tetragonal intermetallic ScPtCuZn (I4̄m2, #119), using the ScPtPdZn cell parameters by MACE-MPA-0 (machine-learned potential) => lowest optical-branch frequency at the BZ center (negative for an imaginary mode) 86.79 cm^-1
rhombohedral gallium aluminum oxide GaAlO₃ (R3m, #160), external pressure of 0.5 GPa by r²SCAN+D3(BJ) (remark: doubtful: it relaxed to a cell whose proportions differ from the given one's by over 8%) => lowest optical-branch frequency at the BZ center (negative for an imaginary mode) 153.0 cm^-1, directionally averaged lattice thermal conductivity κL at room temperature 6.043 W/(m·K), κ_lat ⊥ c at room temperature 5.685 W/(m·K), phonon thermal conductivity along the c-axis at room temperature 6.759 W/(m·K), mean κ_lat of the monoisotopic crystal at room temperature 6.060 W/(m·K)
rhombohedral Al₂B₂P₃Sb (R3m, #160) by PET-MAD-S 1.6 (machine-learned potential) => lowest optical-branch frequency at the BZ center (negative for an imaginary mode) 77.52 cm^-1
orthorhombic Ca₃SeC₃ (Cmmm, #65), +0.5% strain applied along the [010] axis by DFT (r2SCAN) => lowest optical-branch frequency at the BZ center (negative for an imaginary mode) 60.64 cm^-1
cubic niobium arsenide Nb₃As (Pm3̄n, #223) by BEEF-vdW => lowest optical-branch frequency at the BZ center (negative for an imaginary mode) 134.9 cm^-1
tetragonal intermetallic CoNi₂ (I4/mmm, #139), (001) plane strained biaxially by +1% by SevenNet-0 (machine-learned potential) => lowest optical-branch frequency at the BZ center (negative for an imaginary mode) 166.9 cm^-1
Au2Pd2SnSb (I4mm) by DFT (r2SCAN) => lowest optical-branch frequency at the BZ center (negative for an imaginary mode) 50.45 cm^-1
hexagonal Zr₂N₂Te (P6₃/mmc, #194), external pressure of 15 GPa by SevenNet-0 (machine-learned potential) => lowest optical-branch frequency at the BZ center (negative for an imaginary mode) 71.58 cm^-1
K4SSe (R-3m) by PET-OMAD-S (machine-learned potential) => lowest optical-branch frequency at the BZ center (negative for an imaginary mode) 61.52 cm^-1, directionally averaged lattice thermal conductivity κL at room temperature 1.799 W/(m·K), κ_lat ⊥ c at room temperature 1.816 W/(m·K), phonon thermal conductivity along the c-axis at room temperature 1.763 W/(m·K), mean κ_lat of the monoisotopic crystal at room temperature 1.808 W/(m·K)
tetragonal calcium lanthanum tin nitride CaLa₂SnN (P4/mmm, #123) by DFT (PBEsol) => lowest optical-branch frequency at the BZ center (negative for an imaginary mode) 86.31 cm^-1
tetragonal yttrium ruthenium silver carbide Y₂RuAgC (P4/mmm, #123) by MACE-MPA-0 (machine-learned potential) => lowest optical-branch frequency at the BZ center (negative for an imaginary mode) 64.68 cm^-1
tetragonal gallium aluminum phosphide GaAlP₂ (P4̄m2, #115), (001) plane strained biaxially by -0.5% by DFT (r2SCAN) => lowest optical-branch frequency at the BZ center (negative for an imaginary mode) 130.1 cm^-1, directionally averaged lattice thermal conductivity κL at room temperature 54.71 W/(m·K), κ_lat ⊥ c at room temperature 58.26 W/(m·K), phonon thermal conductivity along the c-axis at room temperature 47.61 W/(m·K), mean κ_lat of the monoisotopic crystal at room temperature 56.37 W/(m·K)
monoclinic intermetallic Sr₄PtPd (C2/m, #12) by DFT (PBEsol) => lowest optical-branch frequency at the BZ center (negative for an imaginary mode) 35.13 cm^-1
rhombohedral strontium tin fluoride SrSnF₆ (R3̄m, #166) by DFT (r2SCAN) => lowest optical-branch frequency at the BZ center (negative for an imaginary mode) -67.97 cm^-1, direction-averaged optical dielectric constant 2.251, static refractive index n(0) averaged over directions 1.500, birefringence Δn (ne − no) 0.031
tetragonal scandium yttrium aluminum nitride Sc₃YAlN₅ (I4mm, #107) by DFT (PBEsol) => lowest optical-branch frequency at the BZ center (negative for an imaginary mode) -168.8 cm^-1
L12 Mn₃Ge (Pm3̄m, #221), (001) plane strained biaxially by -2% by PET-OMat-S (machine-learned potential) => lowest optical-branch frequency at the BZ center (negative for an imaginary mode) 194.6 cm^-1
tetragonal zirconium vanadium germanide ZrVGe (I4/mmm, #139) by hybrid DFT (HSE06) => lowest optical-branch frequency at the BZ center (negative for an imaginary mode) 129.0 cm^-1
trigonal Bi₂O₂S (P3̄m1, #164), biaxially strained by +2% in the (0001) plane, cell otherwise fixed by PET-OMat-S (machine-learned potential) => lowest optical-branch frequency at the BZ center (negative for an imaginary mode) 56.61 cm^-1
tetragonal In₂Al₂PAs₃ (P4̄m2, #115) by PBEsol+D3(BJ)-ATM => lowest optical-branch frequency at the BZ center (negative for an imaginary mode) 53.11 cm^-1
orthorhombic CuTe by r²SCAN+D3(BJ) => lowest optical-branch frequency at the BZ center (negative for an imaginary mode) 72.55 cm^-1
monoclinic intermetallic Ca₂AuGa₃ (Cm, #8), -2.4% strain applied along the [001] axis by DFT (PBEsol) => lowest optical-branch frequency at the BZ center (negative for an imaginary mode) 77.26 cm^-1
tetragonal Y₂SiMoO₈ (I4̄, #82), (001) plane strained biaxially by +1.2% by DFT (PBEsol) => lowest optical-branch frequency at the BZ center (negative for an imaginary mode) 96.57 cm^-1, direction-averaged optical dielectric constant 4.758, static refractive index n(0) averaged over directions 2.181, birefringence Δn (ne − no) -0.099
AgTaCl6 (R-3) by rev-vdW-DF2 => lowest optical-branch frequency at the BZ center (negative for an imaginary mode) 43.99 cm^-1
hexagonal tantalum cobalt silicide TaCo₆Si₆ (P6/mmm, #191) by PET-OMat-S (machine-learned potential) => lowest optical-branch frequency at the BZ center (negative for an imaginary mode) -88.87 cm^-1
rhombohedral strontium lead tin oxide SrPbSn₂O₆ (R3, #146), +1.6% strain applied along the [0001] axis by DFT (r2SCAN) => lowest optical-branch frequency at the BZ center (negative for an imaginary mode) 92.78 cm^-1, direction-averaged optical dielectric constant 4.226, static refractive index n(0) averaged over directions 2.056, birefringence Δn (ne − no) -0.033
rhombohedral Ni₃C, (101̄0) plane strained biaxially by +2% by DFT (PBEsol) => lowest optical-branch frequency at the BZ center (negative for an imaginary mode) 128.6 cm^-1
trigonal Sb₄Se₄BrCl₃ (P3m1, #156) by MACE-MPA-0+D3(BJ) (machine-learned potential) => lowest optical-branch frequency at the BZ center (negative for an imaginary mode) 47.94 cm^-1
tetragonal intermetallic Mo₂RuIr₅Al₄ (I4/mmm, #139), -0.8% strain applied along the [100] axis by DFT (r2SCAN) => lowest optical-branch frequency at the BZ center (negative for an imaginary mode) 100.8 cm^-1
delafossite CuInO₂, +1.5% strain applied along the [112̄0] axis by PBEsol+D3 => lowest optical-branch frequency at the BZ center (negative for an imaginary mode) 116.5 cm^-1
WMoS3Te (P3m1) by r²SCAN+D3(BJ) => lowest optical-branch frequency at the BZ center (negative for an imaginary mode) 28.95 cm^-1
tetragonal intermetallic TiNi (P4/nmm, #129) by HISS => lowest optical-branch frequency at the BZ center (negative for an imaginary mode) 150.9 cm^-1
Cu2MnSiS3Te (Cm) by DFT (PBEsol) (remark: not the ground state) => lowest optical-branch frequency at the BZ center (negative for an imaginary mode) 50.93 cm^-1